Calculated properties

Task: estimate the r2SCAN+rVV10 result for tellurium dioxide (TeO₂) (space group #62).
Answer: cell volume (Z = 4) 169.8 Å³

Q: What does PET-OMAD-S (machine-learned potential) give for SnCdNaKS₄ (space group #5)?
A: The cell volume is 422.9 Å³ and the number of atoms in the cell is 16.

Task: estimate the PET-OMat-S (machine-learned potential) result for TaSb (space group #198).
Answer: cell volume (Z = 4) 161.6 Å³

Task: estimate the r²SCAN result for Sr₂O₅I (space group #5).
Answer: cell volume (16 atoms) 293.7 Å³ and volume per atom 18.36 Å³

Task: estimate the r2SCAN+rVV10 result for Sn₂TlMg₂As₅ (space group #21).
Answer: cell volume (Z = 4) 1114 Å³ and volume per atom 27.84 Å³

Q: What does GFN1-xTB (tight binding) give for Ti5CN4 (space group C2/m)?
A: The cell volume (Z = 2) is 186.5 Å³ and the volume per atom is 9.324 Å³.

Task: estimate the r2SCAN+D4 result for Sb₁₀S₃ (space group #166).
Answer: cell volume (hexagonal axes) 1108 Å³ and number of formula units Z 3

Task: estimate the r²SCAN result for AlBeSiO₃N (space group #29).
Answer: cell volume 285.6 Å³ and number of formula units Z 4

Q: What does r²SCAN give for MgNa₂GeO₄ (space group #7)?
A: The cell volume is 213.4 Å³ and the number of formula units Z is 2.

Task: estimate the r2SCAN+U result for hexagonal perovskite Nb₆CoBa₈O₂₄.
Answer: cell volume 551.9 Å³ and number of formula units Z 1

Task: estimate the PBEsol result for IrTi₃ (space group #225) (remark: not the ground state).
Answer: cell volume (16 atoms) 240.0 Å³

Task: estimate the PBEsol+D3(BJ) result for SnLiCsBr₄Cl₂ (space group #5).
Answer: cell volume (18 atoms) 588.7 Å³